Simulation summary

1. beta-PdH: vdW-DF3-opt2 volume of the unit cell 69.20 Å³, number of formula units Z 4
2. TiSi3O8 (space group Cmmm): PET-OMAD-S (machine-learned potential) cell volume V (Z = 2) 203.2 Å³
3. LaInAl3 (space group I4mm): OFR2 volume of the unit cell (10 atoms) 222.5 Å³, volume per atom 22.25 Å³
4. Na3EuBi2S6 (space group C2/m): DFT-PBEsol conventional cell volume (Z = 2) 560.3 Å³
5. PtSnO (space group P4/nmm): r2SCAN+rVV10 unit cell volume (6 atoms) 90.84 Å³, volume per atom 15.14 Å³
6. Ag4CoScO4 (space group P2/m): DFT-r2SCAN cell volume 125.4 Å³, number of formula units Z 1
7. double perovskite Sr2AlTaO6: optB88-vdW conventional cell volume (Z = 4) 478.9 Å³
8. fluorite-type SrCl2 (space group Fm-3m): rev-vdW-DF2 volume of the conventional unit cell (Z = 4) 336.7 Å³
9. Ga3ScB2N6 (space group P3m1): rev-vdW-DF2 volume of the conventional unit cell 128.4 Å³, number of formula units Z 1
10. zinc-blende GaAs (space group F-43m): PET-MAD-S 1.6 (machine-learned potential) volume of the conventional unit cell (Z = 4) 182.6 Å³, volume per atom 22.83 Å³
11. CaCu2O2 (space group I41/amd): DFT-r2SCAN volume of the conventional unit cell (20 atoms) 261.2 Å³
12. TaMo3 (space group Immm): DFT-r2SCAN volume of the unit cell 129.1 Å³, number of atoms in the cell 8
13. LaCoC2 (space group Amm2): DFT-PBEsol volume of the conventional unit cell (Z = 2) 105.9 Å³, volume per atom 13.24 Å³
14. Ca2ZnTe3 (space group P6_322): AM05 unit-cell volume (Z = 2) 352.4 Å³
15. Mg2HgZn2Se5 (space group R3m): AM05 volume of the unit cell (hexagonal axes) 760.3 Å³, number of formula units Z 3, volume per atom 25.34 Å³
16. MgZn2HgTe4 (space group I-4): DFT-HSE06 unit-cell volume 505.8 Å³, number of formula units Z 2, volume per atom 31.61 Å³